Simulation summary

Formula & Space group & System & Method & Result \\
\hline
pyrite-type MgSe2 & - & - & GW (G0W0@r²SCAN) & calculated band gap 3.25 eV \\
Ti2WPt3 & P3m1 & at 12 GPa & PBEsol & spin polarisation near the Fermi level -0.61 %; largest spin moment on one atom 0.162 μB \\
NbVAu2Al2 & C2/m & - & PBEsol & volume 15.8 Å³ per atom \\
Hf2MnCo3 & P6_3/mmc & - & r²SCAN + SOC & orbital moments (spins along c, Co) 0.102 μB; orbital moments (spins along a, Co) 0.089 μB \\